Experiment gives Ba2NiWO6 (Fm-3m) an ordered moment of 2.3 μB (perovskite, for Ni, neutron diffraction). When double perovskite barium nickel tungstate is calculated with HSE06+D3, the spin moment at the Ni site is 1.74 μ_B.